HSE06 predicts that a substitutionally disordered alloy of Cd0.107Mg0.893SiAs2 [I-42d, no. 122] has a calculated band gap including spin-orbit coupling of 1.76 eV.